Formula	Symmetry	System	Functional	Remark	Result
InMgTlCl$_6$	P$\bar{3}$1c, No. 163	-	hybrid DFT (HSE06)	-	calculated VBM–CBM gap 4.24 eV
NiAsP	P2$_1$/c, No. 14	-	DFT (r2SCAN)	-	DOS(E$_F$) 0.29 per eV per atom
ZnAuY$_2$	P4/mmm, No. 123	-	DFT (r2SCAN)	-	N(E$_F$) with SOC 0.57 per eV per atom
IrZr	Pnma, No. 62	-	DFT (r2SCAN)	-	shear modulus 56.2 GPa; E 153 GPa; Poisson ratio 0.36; volumetric mass density 12.8 g/cm³; bulk modulus of elasticity 183 GPa; elastic anisotropy index Aᵁ 0.70
film of Ta$_2$Se$_3$(10$\bar{1}$) (P2$_1$/m) on Li$_2$Te(111) (Fm$\bar{3}$m)	-	-	r2SCAN+rVV10	-	shortest interfacial contact distance 2.72 Å; interfacial dipole energy 0.363 eV
NiVC	P$\bar{6}$2m, No. 189	-	DFT (PBEsol)	-	lowest zone-center optical phonon frequency (negative if imaginary) 163.3 cm^-1
Sr$_3$AsN	Pnma, No. 62	-	r2SCAN+rVV10 and r2SCAN	-	effective longitudinal optical phonon frequency 34 meV
InHf$_2$B$_2$	P$\bar{6}$m2, No. 187	-	DFT (r2SCAN)	-	compression modulus 157 GPa
TiBa$_2$S$_4$	P2$_1$/m, No. 11	-	r2SCAN+rVV10	-	Ba 5p PDOS per atom integrated over occupied states 6.0; barium 5p band centre (filled states only, valence band top at zero) -11.80 eV; Ti 3d PDOS per atom integrated over occupied states 2.7; S 3p PDOS per atom integrated over occupied states 5.0; sulfur 3p band centre (filled states only, valence band top at zero) -1.44 eV
TiTaSi$_4$	C2/m, No. 12	-	HISS	-	mean density of states in a window of roughly ±0.2 eV centred on E$_F$ 0.344 states/eV per atom
Co$_3$La$_2$SrO$_9$	P$\bar{1}$, No. 2	-	hybrid DFT (HSE06)	-	calculated direct band gap 1.52 eV
Mn3Ni5	Cmmm	-	r2SCAN+DMFT at 600 K with a fixed double counting	-	percentage of magnetic-ion-derived states at the poorer edge of the DMFT gap E$_g$, reported as 0 if E$_g$ is zero or set by a wide band 0.00 %
HfCuAgSe$_3$	Cmcm, No. 63	-	DFT (r2SCAN)	-	selenium 4p band centre (filled states only, valence band top at zero) -3.53 eV
monoclinic FeRuTe4	P2/m, no. 10	conduction-band electrons	r2SCAN with spin–orbit coupling	The undoped crystal's own electrons and holes change the coefficient by 10 μV/K or more up to 10¹⁹ per cm³ at 600 K and up to 10²⁰ at 900 K, and the second set's often at heavier doping and lower temperature too. Those values, of which some even have their sign reversed, hang on the gap, and on giving electrons and holes the same relaxation time. r2SCAN usually makes a gap too narrow	thermopower S with 1e+18 carriers/cm³ at 600 K 50 μV/K; thermopower S with 1e+19 carriers/cm³ at 600 K -406 μV/K; thermopower S with 1e+20 carriers/cm³ at 600 K -322 μV/K; thermopower S with 1e+21 carriers/cm³ at 600 K -165 μV/K
Cr$_2$Ba$_3$SbO$_9$	Ama2, No. 40	-	r2SCAN+U	-	unsigned on-site spin magnetic moment (Cr, w/ SOC) 2.11 μB; total spin moment M$_{spin}$ with spin–orbit coupling (SOC) 5.00 μB per formula unit
RuGdSr$_2$O$_6$	I4/m, No. 87	-	DFT (r2SCAN)	has imaginary modes; without LO-TO splitting	top zone-centre optical mode 766 cm^-1